DFT results

crystal & symmetry & method & result \\
\hline
MnV4S8 & F-43m & r²SCAN & conventional cell volume (Z = 4) 949.5 Å³ \\
Pd$_{2}$B & Pnnm & r²SCAN & conventional cell volume 76.20 Å³; number of atoms in the cell 6 \\
CrSiTe$_{3}$ & R$\bar{3}$ & r2SCAN+rVV10 & volume of the unit cell (hexagonal axes) 837.0 Å³; number of atoms in the cell 30; volume per atom 27.90 Å³ \\
C10H12CdN10O12 & P-1 & r2SCAN+rVV10 & cell volume (45 atoms) 422.6 Å³ \\
TiTa5NiPt & Pmm2 & EAM (force field) & cell volume 138.5 Å³; number of formula units Z 1 \\
Co$_{3}$RuN$_{4}$ & P$\bar{4}$3m & r²SCAN & unit cell volume 81.12 Å³; number of atoms in the cell 8; volume per atom 10.14 Å³ \\
MgPd$_{3}$Zn$_{3}$ & R$\bar{3}$m & r²SCAN & cell volume V (hexagonal axes, Z = 3) 331.8 Å³ \\
Sr$_{3}$Ag$_{2}$Mg$_{2}$P$_{4}$ & P$\bar{3}$m1 & PBEsol & cell volume V 249.3 Å³; number of atoms in the cell 11 \\